DFT results

CePmO2I2 (space group P4mm) by r²SCAN+rVV10 -> local magnetic moment on Ce excluding the Pm 4f moments 0.93 Bohr magnetons